| Compound | Symmetry | Theory | Result |
|---|---|---|---|
| monoclinic Mn2Sc2S5 | C2/m | r²SCAN+rVV10 | cell volume (Z = 2) 347.8 Å³ |
| KBrF4 | I4/mcm | DFT-PBE | unit-cell volume 457.0 Å³; number of atoms in the cell 24; volume per atom 19.04 Å³ |
| cubic Tm2S3 | Ia-3 | DFT (r2SCAN) | volume of the conventional unit cell 1947 Å³; number of formula units Z 16 |
| chalcopyrite CuBSe2 | - | hybrid DFT (HSE06) | unit cell volume 271.5 Å³; number of atoms in the cell 16 |
| orthorhombic MnBrF | Pmmn | DFT (r2SCAN) | conventional cell volume 128.3 Å³; number of formula units Z 2 |
| tetragonal Rb2KZnF6 | I4/m | DFT (r2SCAN) | conventional cell volume 342.0 Å³; number of formula units Z 2; volume per atom 17.10 Å³ |
| orthorhombic Sr4Pd8Bi3Sb | Fmm2 | DFT (r2SCAN) | unit-cell volume (64 atoms) 1561 Å³ |
| wurtzite HgTe | - | PET-MAD-S 1.6+D3(BJ) (machine-learned potential) | conventional cell volume (4 atoms) 139.7 Å³; volume per atom 34.93 Å³ |